Calculated properties

| formula | symmetry | functional | formation energy [eV per atom] |
|---|---|---|---|
| Al$_{4}$LaSi$_{3}$ | P$\bar{3}$ | DFT-PBEsol | -0.18 |